## CuHfWS4 (Imm2)
r²SCAN results
largest atomic moment: 0.56 μB
magnetisation: 0.00 T
size of the spin polarisation at Fermi level: 0.00 %
lead of parallel spins over the best other order: -477 meV per magnetic atom